Simulation summary

Q: What does GGA-PBE give for fcc Ag?
A: The unit cell volume (4 atoms) is 71.31 Å³.

Q: What does r²SCAN give for TiNi9Ge2 (Cmmm)?
A: The unit cell volume (24 atoms) is 267.4 Å³ and the volume per atom is 11.14 Å³.

Q: What does vdW-DF2 give for CdCl2-type CoCl₂ (R3̄m)?
A: The unit cell volume (hexagonal axes) is 203.4 Å³ and the number of atoms in the cell is 9.

Task: estimate the r²SCAN result for TiCr₂In (Fm3̄m).
Answer: volume of the unit cell 267.7 Å³ and number of atoms in the cell 16

Q: What does r²SCAN give for BaSrZn (I4mm)?
A: The unit-cell volume (Z = 2) is 244.3 Å³.

Task: estimate the r²SCAN result for La₂Rh₃IrSi₄ (Ibam).
Answer: volume of the conventional unit cell 704.8 Å³ and number of atoms in the cell 40

Task: estimate the r²SCAN result for LiMoN₂ (R3m).
Answer: conventional cell volume (hexagonal axes) 115.4 Å³ and number of formula units Z 3

Q: What does BEEF-vdW give for zinc-blende ZnSe?
A: The volume of the unit cell (8 atoms) is 192.4 Å³.

Task: estimate the r²SCAN+rVV10+SOC result for MgSiF₆ (Fm3̄m).
Answer: volume of the conventional unit cell (Z = 4) 388.0 Å³

Q: What does GGA-PBEsol give for M-YTaO₄ (C2/c)?
A: The unit cell volume is 289.8 Å³ and the number of formula units Z is 4.

Q: What does MS2 give for PbCaZr2O6 (I-42m)?
A: The volume of the unit cell (20 atoms) is 270.2 Å³.

Task: estimate the r²SCAN result for Ba12Pd6Sb (Im-3).
Answer: volume of the conventional unit cell (38 atoms) 1473 Å³

Q: What does r²SCAN give for Ba2Pd2Sn (C2/c)?
A: The unit cell volume is 561.0 Å³ and the number of formula units Z is 4.

Q: What does r²SCAN give for HgMoO₄ (C2/c)?
A: The unit cell volume is 330.9 Å³ and the number of atoms in the cell is 24.

Task: estimate the MACE-MPA-0 (machine-learned potential) result for L12 NbZn₃ (Pm3̄m).
Answer: unit cell volume 61.38 Å³ and number of formula units Z 1

Q: What does PBE+D3(BJ) give for WMoTe₄ (Pm)?
A: The cell volume V is 293.6 Å³ and the number of atoms in the cell is 12.

Task: estimate the MACE-MPA-0 (machine-learned potential) result for TiMoN₂ (P4/mmm).
Answer: unit cell volume 39.16 Å³ and number of atoms in the cell 4

Q: What does PET-MAD-S 1.6+D3(BJ) (machine-learned potential) give for ZrNAt (Pmmn)?
A: The cell volume is 150.5 Å³, the number of formula units Z is 2 and the volume per atom is 25.09 Å³.

Q: What does LDA give for Pb3ZnTe4 (P-43m)?
A: The conventional cell volume is 317.9 Å³, the number of atoms in the cell is 8 and the volume per atom is 39.74 Å³.

Task: estimate the HSE result for HgZnTe₂ (I4̄2d).
Answer: conventional cell volume 511.4 Å³ and number of atoms in the cell 16

Q: What does EAM (force field) give for B19′ NiTi (remark: doubtful: it relaxed to a cell whose proportions differ from the given one's by over 8%)?
A: The unit cell volume is 56.91 Å³ and the number of atoms in the cell is 4.

Task: estimate the r²SCAN result for Ag₂SeO₄ (Pnma).
Answer: unit-cell volume 401.8 Å³ and number of atoms in the cell 28

Q: What does MACE-MPA-0 (machine-learned potential) give for CsYCl2Br2 (R3m)?
A: The unit cell volume (hexagonal axes, Z = 3) is 636.0 Å³ and the volume per atom is 35.33 Å³.

Q: What does r²SCAN give for CdHgZn₂Te₄ (Cm)?
A: The volume of the conventional unit cell is 509.6 Å³, the number of atoms in the cell is 16 and the volume per atom is 31.85 Å³.